DFT results

crystal; symmetry; system; method; remark; hole mass (harmonic mean over directions) [m_e]
PbGa2S2Se2; No. 66; -; r²SCAN+rVV10; -; 0.525
BaSnSb2O8; No. 164; -; r²SCAN+D3(BJ)-ATM; doubtful; 2.115
hafnium germanate; No. 115; -; MS2; doubtful; 1.553
Na2AgTlF6; R3; -3% biaxial strain in the (11-20) plane; HSE; doubtful; 9.135
Rb2Li2ZnCdSe4; No. 21; -; SCAN+rVV10; -; 0.686
GaBiAl2O6; R3; 1 + 1 superlattice; GGA-PBEsol; -; 1.676
CsK3Se2; P-4m2; -; TASK; -; 2.632
YLuAl2O6; No. 164; -; TASK; -; 1.312